We ran HSE06+SOC on holes in vacancy-ordered double perovskite Cs2TeBr6 (space group Fm-3m, no. 225) and found that its Seebeck coefficient at 900 K (doping 1e+18 per cm³) is 752 μV/K, its Seebeck coefficient at 900 K (doping 1e+19 per cm³) is 554 μV/K, its Seebeck coefficient at 900 K (doping 1e+20 per cm³) is 355 μV/K and its Seebeck coefficient at 900 K (doping 1e+21 per cm³) is 149 μV/K.